| compound | symmetry | case | functional | result |
|---|---|---|---|---|
| SrAs2 | P21/c | - | r2SCAN+rVV10 | 4s orbital population per As atom (occupied states) 1.7; occupied As 4s band centre relative to the VBM -10.69 eV; 4p orbital population per As atom (occupied states) 3.9; occupied As 4p band centre relative to the VBM -2.76 eV |
| ScIn4N5(010) | Cm | 7.0 Å thick film | HISS | surface EA 3.5 eV |